r2SCAN+DMFT at 600 K with no U on the anions, paramagnetic, from the conductivity under 0.5 eV run on YTiO3 (space group Pnma), double counting: following, bands: r2scan, kelvin: 600, wavelength: 633 (remark: as a metal, which may be false) finished: DMFT plasma frequency from the optical conductivity below 0.5 eV = 0.46 eV